First-principles data

Q: What does DFT-LDA give for Pt2SeS (Fmmm, no. 69) (remark: doubtful: the cell and its end members may not have kept one structure)?
A: The energy of mixing from PtS and PtSe in the P42/mmc structure is 23.81 meV/atom.